DFT results

At the DFT-r2SCAN level, Mg8Zn2Ga3 (space group Cmmm) shows an imaginary dielectric function ε$_2$ (interband only) at 0.5 eV of 136, an imaginary dielectric function ε$_2$ (interband only) at 0.75 eV of 65, an imaginary dielectric function ε$_2$ (interband only) at 1 eV of 41, an imaginary dielectric function ε$_2$ (interband only) at 1.25 eV of 33, an imaginary dielectric function ε$_2$ (interband only) at 1.5 eV of 31 and an imaginary dielectric function ε$_2$ (interband only) at 2 eV of 22.